First-principles data

When Mg₃CaO₄ (#65) is calculated with DFT (r2SCAN), the unit cell volume is 167.1 Å³, the number of formula units Z is 2 and the volume per atom is 10.44 Å³.

When NaLaCo₄O₈ (#216) is calculated with DFT (r2SCAN), the cell volume V (56 atoms) is 607.4 Å³.

We ran hybrid DFT (HSE06) on Ru₃CuAl₂ (#123) and found that its unit cell volume (6 atoms) is 77.82 Å³.

When La₃Y₂In (#2) is calculated with DFT (r2SCAN), the volume of the conventional unit cell is 391.6 Å³ and the number of atoms in the cell is 12.

We ran r2SCAN+U on NiZr₂O₅ (#63) and found that its cell volume (32 atoms) is 428.2 Å³ and its volume per atom is 13.38 Å³.

We ran DFT (r2SCAN) on Zr₃TiN₅ (#8) and found that its volume of the unit cell is 224.5 Å³ and its number of formula units Z is 2.

We ran DFT (r2SCAN) on Ti₂MnCu₂Hg₂ (#139) and found that its unit-cell volume (14 atoms) is 216.6 Å³.

We ran DFT (PBE) on NaLaHf2O6 (I-42m) and found that its volume of the conventional unit cell is 269.5 Å³ and its number of atoms in the cell is 20.

When Ge₂O₃ (#148) is calculated with DFT (r2SCAN), the unit cell volume (hexagonal axes) is 417.3 Å³ and the number of atoms in the cell is 30.

When ThAu₂ (#191) is calculated with r2SCAN+rVV10, the unit cell volume (3 atoms) is 67.02 Å³.

When ZrScZn4 (P63mc) is calculated with r2SCAN+SOC, the cell volume V (Z = 2) is 197.6 Å³ and the volume per atom is 16.47 Å³.

We ran DFT (r2SCAN) on Hf₄AlGeB₂ (#38) and found that its cell volume V (16 atoms) is 279.6 Å³.

We ran DFT (r2SCAN) on YIr3B2 (P6/mmm) and found that its conventional cell volume (6 atoms) is 80.22 Å³ and its volume per atom is 13.37 Å³.

When NiVO(PO₄) (#15) is calculated with r2SCAN+U, the unit cell volume is 348.8 Å³, the number of formula units Z is 4 and the volume per atom is 10.90 Å³.

We ran DFT (r2SCAN) on Ba4IrS6 (R-3c) and found that its unit cell volume (hexagonal axes) is 1794 Å³ and its number of formula units Z is 6.

When TaReB₄ (#187) is calculated with DFT (PBE), the cell volume V is 113.1 Å³, the number of atoms in the cell is 12 and the volume per atom is 9.424 Å³.

We ran DFT (PBEsol) on InGaNAs (P3m1) and found that its cell volume V is 75.19 Å³ and its number of atoms in the cell is 4.

We ran r2SCAN+rVV10 on Sr4PdBi2Sb2 (C2/m) and found that its cell volume V (Z = 2) is 589.9 Å³.

When La2Mn2I (P-6m2) is calculated with DFT (PBE), the unit cell volume is 130.7 Å³ and the number of atoms in the cell is 5.

When Tl₄TiSnO₆ (#11) is calculated with r2SCAN+U, the volume of the unit cell (24 atoms) is 490.6 Å³.

When Nb₂Ru₃Sn₂ (#160) is calculated with DFT (r2SCAN), the cell volume V (hexagonal axes, Z = 3) is 368.4 Å³.

When TaNbN₂ (#25) is calculated with DFT (PBE), the unit-cell volume is 131.3 Å³, the number of formula units Z is 3 and the volume per atom is 10.94 Å³.

We ran DFT (PBEsol) on Si3O4 (Pbam) and found that its volume of the conventional unit cell (14 atoms) is 140.5 Å³.

When CuCdBS3 (C2) is calculated with HSEsol, the cell volume V (24 atoms) is 409.7 Å³.